First-principles data

Calculations on tetragonal TiNbPdZn (P4mm) with DFT (r2SCAN) yield a density of 8.21 g/cm³.
With hybrid DFT (HSE06), we obtain for tetragonal BePbZnCdS4 (I-4) (remark: doubtful: the cell and its end members may not have kept one structure) an energy of mixing from BePbZn2S4 and BePbCd2S4 in the I-42m structure of -5.626 meV/atom.
Calculations on the complex formed by C replacing O and Y replacing Zr (C_O–Y_Zr) in monoclinic ZrO2 with hybrid DFT (HSE06) (remark: C_O–Y_Zr(+5) may not be converged; C_O(+6) may not be converged) yield a binding energy (positive if they attract) (C_O(+6) + Y_Zr(-1) → C_O–Y_Zr(+5)) of 1.42 eV.
Calculations on orthorhombic Ca2FeRhSn4 (Amm2) with r²SCAN + SOC yield an orbital moments (spins along a, Fe) of 0.080 μB.
Calculations on Ba2SO (Pmma) (P2/m order with 50% unlike pairs) with SevenNet-l3i5 (machine-learned potential) (remark: doubtful: a label or description may not fit the structure that was computed) yield an energy relative to the Pnnm order of -4.089 meV/atom.
With DFT (r2SCAN), we obtain for monoclinic Cu5Sn2S7 (C2) a colour CIELAB (L*) of 57, a colour CIELAB (a*) of -1, a colour CIELAB (b*) of 7 and a colour CIELAB (C*) of 7.
Calculations on trigonal MnPtRhO6 (P-31c) with DFT (r2SCAN) yield a states at the Fermi level per eV per atom of its element (Mn 3d) of 0.13, a states at the Fermi level per eV per atom of its element (Pt 5d) of 0.35, a states at the Fermi level per eV per atom of its element (Rh 4d) of 1.10 and a states at the Fermi level per eV per atom of its element (O 2p) of 0.26.
Calculations on monoclinic Mg3ZnIn (C2/m) with DFT (r2SCAN) yield a resistivity times mean free path along worst axis of 12.2 ×10⁻¹⁶ Ω m².